When Th2TlCN (space group I-4m2) is calculated with r²SCAN, the magnetic moment is 0.00 μB per formula unit.
When Sc8IrSn2 (space group C2/m) is calculated with r²SCAN, the total spin moment is 0.00 μB/formula unit.
When In16Se7S16F (space group Pm) is calculated with HSEsol, the net magnetisation is 0.00 μB per formula unit.
We ran r²SCAN on hexagonal LaCl3 (space group P63/m) and found that its total spin moment per formula unit is 0.00 μB.
We ran r²SCAN on Ba2LaN2 (space group R-3m) and found that its total spin moment is 0.00 μB/formula unit.
We ran optB86b-vdW on BiTe3 (space group R-3m) and found that its total spin moment is 0.00 μB/formula unit.
We ran LDA on CrTi4NbN6 (space group P-3m1) (remark: another spin order may be lower) and found that its total spin moment is 1.96 μB/formula unit.
When RbV2HSe2 (space group P4/mmm) is calculated with HSE, the total magnetic moment per formula unit is 0.00 μB.
When CdHg2Mn2O5 (space group R3m) is calculated with SCAN+rVV10 (remark: another spin order may be lower), the total magnetic moment per formula unit is 9.53 μB.
When A15 V3Sn is calculated with optB88-vdW, the total magnetic moment per formula unit is 0.00 μB.
We ran LDA on TiCo (space group Pm-3m) (remark: doubtful) and found that its magnetic moment per formula unit is 0.00 μB.
We ran rMS-RPBEl on MoVS4 (space group P-6m2) and found that its magnetic moment is 0.95 μB/formula unit.
When Gd2IrRh4B4 (space group Fmmm) is calculated with PBE+U (remark: another spin order may be lower), the magnetic moment is 14.57 μB per formula unit.
We ran LDA+U on Bi2RuCoO6 (space group P4/mmm) (remark: another spin order may be lower) and found that its total spin moment is 4.12 μB per formula unit.
When Co2PdNi4 (space group R-3m) is calculated with GGA-PBEsol (remark: another spin order may be lower), the magnetic moment is 6.27 μB per formula unit.
We ran r2SCAN+rVV10 on Bi2Ta3Te5 (space group I-43m) and found that its magnetic moment per formula unit is 0.00 μB.